Simulation summary

Crystal	Symmetry	Case	Theory	Result
orthorhombic Mn1 Ni2 Pt3	Cmmm	-	r2SCAN meta-GGA	states at Fermi level with spin-orbit coupling 0.73 per eV per atom; cohesive energy with spin-orbit coupling 4.95 eV/atom
tetragonal O4 Rb2 Sn1 Sr1	I-4	-	r2SCAN meta-GGA	energy above hull 68 meV/atom; cohesive energy 4.24 eV/atom; density 4.24 g/cm³; formation energy with spin-orbit coupling -1.998 eV/atom
tetragonal B1 Co2 Sc1 Si1	I4mm	-	SevenNet-l3i5 (machine-learned potential)	lowest optical phonon at the zone centre (negative if imaginary) 177.9 cm⁻¹
orthorhombic Ag2 Sr1	Imma	(101)-oriented surface, top layer 2 Ag, then Sr	r2SCAN meta-GGA	tensile surface stress averaged over directions 0.4 N/m